Calculated properties

DFT-r2SCAN predicts that a random alloy of Zr2Se0.5S0.5 [Pnnm] has a mixing energy of 8.3 meV/atom, an interaction parameter of 0.099 eV per shared site, a density of 6.77 g/cm³ and a volume above Vegard's law of 0.1 %. DFT-r2SCAN gives a random mixed crystal of Pb0.5Rh0.5O2 [P4_2/mnm] a mixing energy of 73.8 meV/atom, an interaction parameter of 0.885 eV per shared site, a net spin moment of 0.17 μB/atom, a density of 8.49 g/cm³ and a volume above Vegard's law of 0.3 %. r²SCAN+rVV10 gives a random mixed crystal of MgTeSe (Se fraction 0.756) [F-43m] a mixing energy of 11.8 meV/atom, an interaction parameter of 0.128 eV per shared site, a density of 3.46 g/cm³ and a volume above Vegard's law of -0.2 %. DFT-r2SCAN predicts that a random mixed crystal of Zr5Si0.75Pt2.25 [P6_3/mcm] has a mixing energy of 27.9 meV/atom, an interaction parameter of 0.397 eV per shared site, a net spin moment of 0.00 μB/atom, a density of 9.63 g/cm³ and a volume above Vegard's law of -0.1 %. r²SCAN+rVV10 predicts that a random alloy of InP0.967N0.033 [P63mc] has a mixing energy of 12.4 meV/atom, an interaction parameter of 0.772 eV per shared site, a density of 4.81 g/cm³ and a volume above Vegard's law of -0.1 %. r²SCAN+rVV10 gives a random mixed crystal of GaTeS (S fraction 0.75) [P6_3/mmc] a mixing energy of 28.4 meV/atom, an interaction parameter of 0.303 eV per shared site, a density of 4.32 g/cm³ and a volume above Vegard's law of 2.3 %. DFT-r2SCAN gives a random alloy of Co2Fe0.75Mn0.25Al [Fm-3m] a mixing energy of -3.5 meV/atom, an interaction parameter of -0.076 eV per shared site, a net spin moment of 1.21 μB/atom, a density of 7.34 g/cm³ and a volume above Vegard's law of 0.0 %. DFT-r2SCAN gives a random alloy of ScNiPdSn [Fm-3m] a mixing energy of 20.7 meV/atom, an interaction parameter of 0.166 eV per shared site, a density of 8.38 g/cm³ and a volume above Vegard's law of 0.6 %. DFT-r2SCAN predicts that a random alloy of CoCrB [I4/mcm] has a mixing energy of 38.8 meV/atom, an interaction parameter of 0.233 eV per shared site, a net spin moment of 0.47 μB/atom, a density of 7.48 g/cm³ and a volume above Vegard's law of 1.1 %. r²SCAN+U predicts that a random mixed crystal of Ba2V0.75Fe0.25O4 [P2_1/c] has a mixing energy of -66.1 meV/atom, an interaction parameter of -2.469 eV per shared site, a density of 5.34 g/cm³ and a volume above Vegard's law of 0.8 %. DFT-r2SCAN predicts that a random mixed crystal of YMgZn0.238Al0.762 [P-62m] has a mixing energy of 1.1 meV/atom, an interaction parameter of 0.019 eV per shared site, a density of 3.53 g/cm³ and a volume above Vegard's law of -0.2 %. DFT-r2SCAN predicts that a random mixed crystal of Fe0.75Al0.25Pt3 [Pm-3m] has a mixing energy of 1.0 meV/atom, an interaction parameter of 0.022 eV per shared site, a density of 17.94 g/cm³ and a volume above Vegard's law of 0.0 %. DFT-r2SCAN predicts that a random mixed crystal of Nb0.233W0.767B [Cmcm] has a mixing energy of -15.7 meV/atom, an interaction parameter of -0.175 eV per shared site, a density of 13.64 g/cm³ and a volume above Vegard's law of -0.3 %. DFT-r2SCAN predicts that a random mixed crystal of ZnGe0.375Si0.625P2 [I-42d] has a mixing energy of 1.2 meV/atom, an interaction parameter of 0.020 eV per shared site, a density of 3.71 g/cm³ and a volume above Vegard's law of 0.0 %. DFT-r2SCAN gives a random mixed crystal of MgW0.9Mo0.1O4 [P2/c] a mixing energy of 0.0 meV/atom, an interaction parameter of -0.002 eV per shared site, a density of 6.67 g/cm³ and a volume above Vegard's law of 0.0 %. DFT-r2SCAN gives a random mixed crystal of Bi12Ge0.333Sn0.667O20 [I23] a mixing energy of 0.2 meV/atom, an interaction parameter of 0.022 eV per shared site, a density of 9.08 g/cm³ and a volume above Vegard's law of 0.0 %. DFT-r2SCAN predicts that a random mixed crystal of Pb0.5Ir0.5O2 [P4_2/mnm] has a mixing energy of 58.9 meV/atom, an interaction parameter of 0.707 eV per shared site, a net spin moment of 0.10 μB/atom, a density of 10.37 g/cm³ and a volume above Vegard's law of 0.8 %. DFT-r2SCAN predicts that a random mixed crystal of Ni3Pt0.25Al0.75 [Pm-3m] has a mixing energy of 23.7 meV/atom, an interaction parameter of 0.505 eV per shared site, a net spin moment of 0.33 μB/atom, a density of 9.08 g/cm³ and a volume above Vegard's law of 0.2 %. DFT-r2SCAN gives a random mixed crystal of In0.933Y0.067N [P6_3mc] a mixing energy of 13.4 meV/atom, an interaction parameter of 0.430 eV per shared site, a density of 6.70 g/cm³ and a volume above Vegard's law of 0.2 %. DFT-r2SCAN gives a random alloy of Au0.746Ag0.254 [Fm-3m] a mixing energy of -43.8 meV/atom, an interaction parameter of -0.231 eV per shared site, a density of 16.58 g/cm³ and a volume above Vegard's law of -0.1 %. DFT-r2SCAN predicts that a random mixed crystal of Cu0.375Ag0.625AlSe2 [I-42d] has a mixing energy of 8.6 meV/atom, an interaction parameter of 0.147 eV per shared site, a density of 4.89 g/cm³ and a volume above Vegard's law of -0.1 %. r²SCAN+rVV10 predicts that a random alloy of InAs0.756Sb0.244 [F-43m] has a mixing energy of 13.0 meV/atom, an interaction parameter of 0.140 eV per shared site, a density of 5.64 g/cm³ and a volume above Vegard's law of -0.1 %. DFT-r2SCAN predicts that a random mixed crystal of Nb1.5Ta1.5B4 [Immm] has a mixing energy of -2.3 meV/atom, an interaction parameter of -0.021 eV per shared site, a density of 10.38 g/cm³ and a volume above Vegard's law of 0.0 %. r²SCAN+rVV10 predicts that a random mixed crystal of Sn0.636Si0.364Se2 [P-3m1] has a mixing energy of 28.1 meV/atom, an interaction parameter of 0.364 eV per shared site, a density of 5.45 g/cm³ and a volume above Vegard's law of 0.7 %.